Simulation summary

Task: estimate the HSE06+D3(BJ) result for the point defect Te_S (site 2 of 3) in HfS3Se3Sn2 [P3m1] (substitution level 1/12).
Answer: calculated widest gap near the Fermi level 1.301 eV and calculated gap between filled and empty levels 1.301 eV